cubic perovskite SrGeO3, conduction electrons by HSE06 + spin-orbit coupling -> S (900 K, doping 1e+18 cm⁻³) -431 μV K⁻¹, S (900 K, doping 1e+19 cm⁻³) -239 μV K⁻¹, S (900 K, doping 1e+20 cm⁻³) -86 μV K⁻¹
trigonal Cs2LaLuS4 [P-3m1] by r2SCAN+rVV10 -> electron density-of-states effective mass 1.4 m₀, effective density of states in the conduction band at 300 K 4.1e+19 cm^-3, energy difference between the first and second conduction bands 0.40 eV, hole mass 3.3 m₀, hole DOS mass mdh 8.6 m₀, VB effective density of states at 300 K 6.3e+20 cm^-3
Mg4AsSe2Cl [I4/mmm] by PBE0 -> calculated bandgap 2.9 eV
tetragonal Pt2Ag [I4/mmm] by rMS-RPBEl -> E_form 0.0 eV atom⁻¹
tetragonal NbRu5Si4 [P4/mmm], 99Ru Mössbauer spectrum by r2SCAN meta-GGA -> average Mössbauer isomer shift (IS) referenced to ruthenium metal -0.35 mm/s
monoclinic KHgPS4 [P21/m] by r2SCAN+rVV10 shifted to the HSE06 gap -> calculated blueshift of the absorption onset from the bandgap 0.15 eV, absorption threshold for vertical transitions at α = 10 μm⁻¹ 3.44 eV, α_direct at λ = 589 nm 0.00 per μm, ideal solar conversion efficiency of a 0.5 micron thick PV cell without phonon-assisted absorption 9.6 %
CdZnSb4 [P41], temperature: 300 by Boltzmann equation in PET-MAD, on a structure that the potential relaxed and DFT didn't -> relative weight of the Wigner coherence term in κ_lat at 300 K (BTE with an ML interatomic potential) 2.34 %, 4-phonon scattering normalised by total scattering for heat-transporting modes at 300 K (phonon Boltzmann equation, MLFF) 9.8 %, phonon mean free path at which the normalized cumulative κL reaches 0.5 (BTE with an MLFF, T = 300 K) 161.5 nm, a-axis lattice thermal conductivity at 300 K (BTE, machine-learned potential) 3.97 W/(m·K), phononic thermal conductivity κph parallel to the crystallographic b axis at 300 K from the BTE with a machine learning potential (MLP) 3.97 W/(m·K), MLIP-based BTE lattice thermal conductivity along c at 300 K 3.10 W/(m·K)
P63/mmc Mg(0001) on P-3m1 MgO2H2(0001) by r2SCAN+rVV10 (remark: this method failed a lab check: work of separation) -> separation work 0.251 J/m^2
trigonal BiCo2O6 [P-31m] by r2SCAN meta-GGA -> bulk modulus 127 GPa
tetragonal Ti4MnAl3 [P4/mmm] by r2SCAN meta-GGA -> average spin moment ms per Mn site including the moments it induces 0.24 Bohr magnetons
SmLa2O4Br [P4/mmm] by HISS -> calculated bandgap 0.0 eV
α-quartz GeO2 [P3121], F on O's site next to a vacancy of O by HSE06 hybrid DFT (remark: F_O–v_O(+3) may not be converged) -> metastable triple donor level (3+/2+) above Ev 2.74 eV, metastable triple donor level (3+/2+) below Ec 2.73 eV
triclinic Gd4Al4O11 [P1] by r2SCAN meta-GGA -> energy above hull (E_hull) 76 meV per atom, E_coh 6.65 eV atom⁻¹, crystallographic density Dx 7.35 g/cm³
monoclinic Ta3RuCN3 [Pm] by AM05 -> DOS within ~0.2 eV of EF 0.200 states/eV per atom
orthorhombic BaSnOS [Pbcm] by r2SCAN+rVV10 -> calculated smallest direct band-gap energy Eg,dir 2.92 eV, calculated band-gap energy (incl. SOC) 2.91 eV
monoclinic TlPm(SO4)2 [C2/m] by r2SCAN meta-GGA -> energy separation ΔE to the next valence band 0.03 eV
monoclinic Ba2Mg6Zn [C2/m] by r2SCAN meta-GGA -> occupation n_5p per Ba atom 6.0, centroid of the occupied Ba 5p PDOS (EF = 0) -14.11 eV, occupation n_3d per Zn atom 10, centroid of the occupied Zn 3d PDOS (EF = 0) -7.08 eV
monoclinic YInGe2O7 [C2] by MACE-MPA-0 (machine-learned potential) -> Debye temperature derived from elastic moduli 408.1 K
rhombohedral FeCoNi3 [R3m] by SevenNet-l3i5 (machine-learned potential) -> E_form 0.0 eV atom⁻¹
orthorhombic Rh2SbTe6 [Pbca] by r2SCAN+rVV10 -> calculated bandgap 0.0 eV
tetragonal Ti5IrGa2 [I4/mmm] by r2SCAN meta-GGA -> average Ti Bader charge 0.99 e, average Ir Bader charge -2.74 e, average Ga Bader charge -1.11 e
tetragonal BaSr2Hf2O7 [I4/mmm] by r2SCAN shifted to the HSE06 gap -> n∞ 1.94, electronic contribution to the dielectric constant 3.76, refractive index at a wavelength of 589 nm 1.97, long-wavelength birefringence 0.022, birefringence at 589 nm 0.023, Abbe coefficient 42
monoclinic KOH [P21/c] by HSE06 hybrid DFT -> calculated bandgap 5.4 eV
cubic Ba2MgPuO6 [Fm-3m] by r2SCAN+U -> Vzz at the Ba nucleus 0.92 ×10²¹ V/m², electric field gradient asymmetry η at the barium nucleus 0.00, Ba quadrupolar coupling magnitude 5.24 MHz, highest Ba NQR frequency 2.62 MHz, Vzz at the Mg nucleus 0.014 ×10²¹ V/m², electric field gradient asymmetry η at the magnesium nucleus 0.11